DFT results

Task: estimate the WC result for cubic Li₃Cu in Fm-3m.
Answer: density of states N(E) averaged over approximately E_F ± 0.2 eV 0.378 states/eV per atom, mean Fermi speed 7.138 10⁵ m/s, G_Hill 8.23 GPa, polycrystalline Young's modulus (Hill) 22.51 GPa, c11 30.18 GPa and c12 27.46 GPa

Q: What does r2SCAN shifted to the HSE06 gap give for SrMgSn(PO4)2 in P-1?
A: The long-wavelength refractive index is 1.72, the ion-clamped dielectric constant is 2.95, the real refractive index (589 nm) is 1.75, the birefringence in the long-wavelength limit is 0.038, the refractive-index anisotropy at 589 nm is 0.047 and the Abbe number is 32.

Task: estimate the PET-OMat-S (machine-learned potential) result for hexagonal Pd₂Ge in P-62m ((0001) plane strained biaxially by -3%).
Answer: strain-induced change in total energy 5.146 meV/atom and avg. in-plane stress (+ = tension) -2.163 GPa

Q: What does r2SCAN give for V5Ru4Ir in P4/mmm?
A: The real relative permittivity (n² − k²) at 633 nm is 8.8 and the imaginary part of the dielectric function at 633 nm is 37.

Task: estimate the r2SCAN result for orthorhombic Cu₄AuZn₃ in Pmma.
Answer: CIE 1976 lightness 91, CIELAB a* -2, yellowness (b*) 22 and colour coordinate C* (CIELAB) 23

Task: estimate the r2SCAN result for a random alloy of Cu2Cd0.25Mn0.75SnS4 in I-42m.
Answer: average volume per atom 20.5 Å3/atom

Q: What does MACE-MPA-0 (machine-learned potential) give for tetragonal SrCu₂SiSe₄ in I-42m (remark: without LO-TO splitting)?
A: The maximum zone-center phonon frequency (no LO-TO splitting) is 380 cm-1.

Task: estimate the r2SCAN result for Ga and Sc on each other's sites in CrB-type ScGa (charge: 0).
Answer: formation energy of a close antisite pair 4.28 eV

Task: estimate the r2SCAN result for orthorhombic Au₄GaSn₅ in Immm.
Answer: Sn 5s orbital occupancy per atom 1.7, normalized first moment of the occupied Sn 5s projected density of states about E_F -6.95 eV, Sn 5p orbital occupancy per atom 2.5 and normalized first moment of the occupied Sn 5p projected density of states about E_F -3.23 eV

Task: estimate the r2SCAN result for tetragonal La₂Ni₄Sb₃P in P-4m2.
Answer: bare intraband plasma frequency ħω_p 3.53 eV, minimum unscreened plasma energy over polarizations 2.50 eV, ħω of the lowest plasmon 15.45 eV, solar absorptance of an opaque sample 47 %, visible transmittance T_vis at a film thickness of 10 nm 29 % and hyperbolic bandwidth 0.00 eV

Q: What does PBEsol give for orthorhombic InAl₃SbAs₃ in Pmm2 (remark: doubtful)?
A: The ε_s is 14.0.

Task: estimate the SevenNet-l3i5 (machine-learned potential) result for orthorhombic Fe₃PdB₂ in Fmm2 (remark: without LO-TO splitting).
Answer: maximum zone-center phonon frequency (no LO-TO splitting) 470 cm-1

Q: What does LDA give for tetragonal CO₂ in P4₂/mnm (under 6 GPa pressure)?
A: The calculated band gap is 6.31 eV.

Q: What does r2SCAN+rVV10 give for triclinic (NH₄)₂Mg₃(HPO₄)₄·8H₂O in P-1?
A: The elastic stiffness C11 is 100 GPa, the elastic stiffness C12 is 30.5 GPa, the elastic stiffness C13 is 33.0 GPa, the elastic stiffness C22 is 82.9 GPa, the elastic stiffness C23 is 34.7 GPa and the elastic stiffness C33 is 91.5 GPa.

Task: estimate the r2SCAN+U result for orthorhombic CaNi₂O₃(O₂) in Pmmn (at 600 kelvin).
Answer: frequency below which phonons contribute 50% of κ_L in 100 nm grains 88 cm-1 and frequency below which phonons contribute 90% of κ_L in 100 nm grains 288 cm-1

Q: What does r2SCAN+rVV10 give for orthorhombic PbZrO₃(100) covered by rhombohedral NaHoS₂(10-14)?
A: The work of separation per unit area is 0.75 J/m^2, the shortest interfacial contact distance is 2.14 Å and the interface dipole potential step ΔV is -0.02 eV.